trigonal AcPaHfS6 [P-31c, trigonal]; r²SCAN+rVV10; heat of formation -2.0 eV atom⁻¹